Calculated properties

DFT-PBEsol run on SbB3N4 in P-4m2 finished: volume of the unit cell (8 atoms) = 65.20 Å³, volume per atom = 8.149 Å³
WC run on Y₂N in No. 164 finished: volume of the unit cell (Z = 1) = 61.41 Å³, volume per atom = 20.47 Å³
DFT-PBEsol run on K₂Pt in No. 225 finished: volume of the unit cell (12 atoms) = 415.5 Å³, volume per atom = 34.63 Å³
SevenNet-l3i5 (machine-learned potential) run on In2HfZrSi2 in P-3m1 finished: volume of the unit cell = 121.3 Å³, number of formula units Z = 1, volume per atom = 20.22 Å³
r²SCAN+rVV10 run on CdGeSe₃ in No. 20 finished: volume of the unit cell = 553.2 Å³, number of atoms in the cell = 20, volume per atom = 27.66 Å³
r²SCAN+U run on CrSnF4 in C2/c finished: volume of the unit cell (24 atoms) = 347.0 Å³
DFT (r2SCAN) run on calcium titanium trioxide (CaTiO₃) in No. 148 finished: volume of the unit cell (hexagonal axes) = 363.0 Å³, number of formula units Z = 6, volume per atom = 12.10 Å³
optB86b-vdW run on Hf₂ZnNi₃Al₂ in No. 115 finished: volume of the unit cell (8 atoms) = 114.6 Å³
DFT-PBE run on TiMo₂NbO₈ in No. 35 finished: volume of the unit cell (24 atoms) = 271.1 Å³, volume per atom = 11.29 Å³
DFT (r2SCAN) run on WReCo3Ni3 in P-6m2 finished: volume of the unit cell (8 atoms) = 92.08 Å³
MACE-MPA-0 (machine-learned potential) run on LiSc₄AgZn₂ in No. 12 finished: volume of the unit cell (Z = 2) = 312.5 Å³
DFT-PBEsol run on La6IrCo in R-3 finished: volume of the unit cell (hexagonal axes, 24 atoms) = 775.6 Å³
r²SCANh run on In₃₁RhTe₁₆S₃₂ in No. 8 finished: volume of the unit cell = 5154 Å³, number of formula units Z = 2
DFT-PBEsol run on AgCuZn₂ in No. 123 finished: volume of the unit cell = 54.47 Å³, number of atoms in the cell = 4, volume per atom = 13.62 Å³
DFT (r2SCAN) run on LaSe2 in P21/c finished: volume of the unit cell (Z = 4) = 316.5 Å³, volume per atom = 26.37 Å³
hybrid DFT (HSE06) run on Hf₄Zr₂C₃O₂ in No. 5 finished: volume of the unit cell = 293.1 Å³, number of atoms in the cell = 22, volume per atom = 13.32 Å³
HSEsol run on matlockite-type strontium chloride fluoride in No. 129 finished: volume of the unit cell (Z = 2) = 114.8 Å³
rMS-RPBEl run on ZnTaN₂ in No. 123 finished: volume of the unit cell (Z = 1) = 41.42 Å³
DFT (r2SCAN) run on AgCdGaTe2Se in Cc finished: volume of the unit cell (24 atoms) = 723.1 Å³
hybrid DFT (HSE06) run on wolframite-type indium orthotantalate finished: volume of the unit cell (Z = 2) = 144.7 Å³
DFT (r2SCAN) run on LiAuBr2 in R-3m finished: volume of the unit cell (hexagonal axes, Z = 3) = 313.2 Å³
MACE-MPA-0 (machine-learned potential) run on ScMn₂Si₂ in No. 139 finished: volume of the unit cell (Z = 2) = 145.9 Å³
SevenNet-0 (machine-learned potential) run on LuRhF₆ in No. 148 finished: volume of the unit cell (hexagonal axes, 24 atoms) = 364.3 Å³
DFT (r2SCAN) run on BaSrZnP₂ in No. 36 finished: volume of the unit cell = 539.2 Å³, number of atoms in the cell = 20, volume per atom = 26.96 Å³
DFT (r2SCAN) run on C49 hafnium digermanide finished: volume of the unit cell (Z = 4) = 213.5 Å³, volume per atom = 17.79 Å³
DFT-PBEsol run on SrMg2Au in Cmcm finished: volume of the unit cell (16 atoms) = 406.5 Å³, volume per atom = 25.40 Å³
PET-OMat-S (machine-learned potential) run on Hf₃Ag in No. 123 finished: volume of the unit cell = 84.06 Å³, number of atoms in the cell = 4
HSEsol run on ordered AlP₀.₄As₀.₄Sb₀.₂ in No. 160 finished: volume of the unit cell (hexagonal axes, 30 atoms) = 681.3 Å³
DFT (LDA) run on L21 ZrPd₂Al finished: volume of the unit cell (16 atoms) = 253.8 Å³, volume per atom = 15.86 Å³
DFT (r2SCAN) run on HgIn in No. 166 finished: volume of the unit cell (hexagonal axes) = 154.6 Å³, number of atoms in the cell = 6, volume per atom = 25.77 Å³
r²SCAN+U run on RbTiF₄ in No. 63 finished: volume of the unit cell (24 atoms) = 408.5 Å³
hybrid DFT (HSE06) run on In₃GaP₄ in No. 215 finished: volume of the unit cell = 194.1 Å³, number of formula units Z = 1